Simulation summary

formula	symmetry	functional	remark	result
Y₂IrAl	P2₁/m, no. 11	r²SCAN	metallic, and in good metals electrons carry most of the heat	B/G ratio 2.77; v_l 4.06 km/s; transverse wave speed c_T 2.00 km/s; mean acoustic wave velocity 2.25 km/s; Θ_D 234 K; theoretical minimum κ_L 0.55 W/m-K
RaEuHfSnO₆	F-43m, no. 216	r2SCAN shifted to the HSE06 gap	-	direct-transition absorption onset at α = 10 × 10⁴ cm⁻¹ 4.33 eV; 589 nm absorption coefficient due to k-conserving transitions 0.00 per μm; maximum theoretical PV efficiency for a 0.5-micrometer-thick absorber (direct absorption only) 0.1 %